| compound | symmetry | functional | remark | result |
|---|---|---|---|---|
| MgZr2Al | I4/mmm | PET-MAD-S 1.6 (machine-learned potential) | - | unit cell volume (8 atoms) 163.8 Å³ |
| CoTa₂ | I4/mcm, no. 140 | DFT (PBE) | - | unit cell volume 186.7 Å³; number of formula units Z 4; volume per atom 15.56 Å³ |
| W₂Ta | P3̄m1, no. 164 | DFT (PBE) | - | unit cell volume (Z = 1) 50.09 Å³; volume per atom 16.70 Å³ |
| NbSiC | P4/nmm, no. 129 | PET-MAD-S 1.6 (machine-learned potential) | - | unit cell volume 72.02 Å³; number of atoms in the cell 6 |
| Mn₁₀MgN₈ | C2/m, no. 12 | r2SCAN meta-GGA | - | unit cell volume (38 atoms) 392.2 Å³ |
| Y₂CN₂O₂ | P3̄m1, no. 164 | PET-OMAD-S (machine-learned potential) | - | unit cell volume (Z = 1) 95.56 Å³ |
| MoO₂Cl₂ | Cc, no. 9 | r2SCAN+D4 | - | unit cell volume (Z = 4) 423.4 Å³ |
| Cd₃ZnSe₄ | I4̄2m, no. 121 | MACE-MPA-0+D3(BJ) (machine-learned potential) | doubtful: it relaxed to a cell whose proportions differ from the given one's by over 8% | unit cell volume 409.3 Å³; number of formula units Z 2 |
| Al₂WTi₂ | C2/m, no. 12 | r2SCAN meta-GGA | - | unit cell volume (10 atoms) 159.3 Å³ |
| VTa4NbC6 | P3m1 | DFT (PBEsol) | - | unit cell volume 127.3 Å³; number of formula units Z 1 |
| Fe₄Ti₃Mg | R3̄m, no. 166 | DFT (PBEsol) | - | unit cell volume (hexagonal axes) 301.2 Å³; number of atoms in the cell 24 |
| AlPdY₂ | Amm2, no. 38 | PET-OMat-S (machine-learned potential) | - | unit cell volume (Z = 2) 190.3 Å³ |
| AlInGa₂As₄ | P3m1, no. 156 | PBE+D3 | - | unit cell volume 199.7 Å³; number of formula units Z 1; volume per atom 24.96 Å³ |
| VOF2 | P1 | r2SCAN+U | - | unit cell volume (Z = 6) 298.3 Å³ |
| Al₃Mg₃N₅ | P2/m, no. 10 | HSE06 hybrid DFT | - | unit cell volume (Z = 2) 244.9 Å³; volume per atom 11.13 Å³ |
| AlYLa₂Te₆ | Cmc2₁, no. 36 | r2SCAN+rVV10 | - | unit cell volume 1391 Å³; number of formula units Z 4 |